Simulation summary

1. tetragonal YOF [P4/nmm, tetragonal]: HSE06 with spin-orbit coupling where it matters, at 300 K HSE06 hole DOS mass 8.66 m_e